Computed values

Compound; Space group; System; Theory; Remark; Result
trizirconium tetranitride (Zr3N4); Pnma; hydrogen in an interstitial position (H_{i}), in the growth that favours it most; r2SCAN with HSE06 band edges; -; defect formation energy at mid-gap 0.70 eV
OsCl2F2; Cmmm; -; r2SCAN+rVV10 shifted to the HSE06 gap; -; "n(0) 2.09; ε∞ 4.36; n at 589 nm 2.19; birefringence Δn at long wavelengths 0.391; birefringence at a wavelength of 589 nm 0.473; Abbe number (νd) 10"
PdCu2Ag; P4/mmm; -; r²SCAN; -; "NN Cu–Ag separation 2.64 Å; NN Pd–Cu separation 2.64 Å"
Th6Mn23-type Y6Fe23; -; -; r²SCAN; -; "unscreened free-carrier plasma energy ħω_p 2.47 eV; lowest volume plasmon energy Ep 14.79 eV; solar absorptance at zero transmittance 43 %; daylight transmittance of a 10 nm film 25 %; ⟨ε2^inter⟩ (800–2500 nm) 40"
SnGe2Si; I-42d; -; r2SCAN + spin-orbit coupling; The undoped crystal's own electrons and holes change the coefficient by 10 μV/K or more up to 10¹⁸ per cm³ at 600 K and up to 10¹⁹ at 900 K, and the second set's often at heavier doping and lower temperature too. Those values, of which some even have their sign reversed, hang on the gap, and on giving electrons and holes the same relaxation time. r2SCAN usually makes a gap too narrow. HSE06 gives these bands a gap of 0.92 eV; "undoped electrical conductivity over relaxation time at 300 K 3.2e-05 ×10¹⁸ per Ω m s; undoped electrical conductivity over relaxation time at 600 K 0.030 ×10¹⁸ per Ω m s; undoped electrical conductivity over relaxation time at 900 K 0.40 ×10¹⁸ per Ω m s"
Zr2PdCu3Al2; P3m1; -; r²SCAN; -; "C11 240 GPa; C12 98.8 GPa; C13 88.9 GPa; C33 250 GPa; C44 64.6 GPa; C14 -5.5 GPa"
CaAl2O(BO3)2; R-3c; -; HSE; -; "theoretical Eg (direct) 6.59 eV; theoretical band-gap energy (incl. SOC) 6.59 eV"
Zr4N5; I4/m; -0.8% biaxial strain in the (001) plane; PET-OMAD-S (machine-learned potential); -; "E(ε) − E(0) 1.740 meV/atom; average in-plane normal stress (+ tensile, − compressive) -2.753 GPa"
Tb2SiCl2; P-3m1; magnesium atom occupying a terbium lattice site (Mg_{Tb}), in the growth that favours it most; r2SCAN+rVV10 with HSE06 band edges; -; "formation energy at the VBM for charge state 0 2.26 eV; formation energy at the VBM for charge state -1 2.29 eV"
CuMgP2O7; C2; -; r2SCAN+U; -; volume 11 Å^3/atom
C2H8NNaO6P2; P-1; sodium monovacancy (V_{Na}); r2SCAN+rVV10 with HSE06 band edges; further charges may be stable; PL band width W(300 K) for electron capture by the 0 state 1.07 eV
ZnTe (111)B covered by Bi2Te3 (0001); -; -; r2SCAN+rVV10; -; "W_sep 0.32 J/m^2; minimum interfacial distance 2.72 Å"